crystal  symmetry  case  method  result
Sn2SSe3  Pc, No. 7  2D sheet, 2-layer-thick film  r²SCAN+D3(BJ)  cleavage energy 0.3 J/m^2
YPd2Be2  P4/mmm, No. 123  -  DFT (PBEsol)  volumetric mass density 7.21 g/cm^3; DOS at the Fermi level 0.46 per eV per atom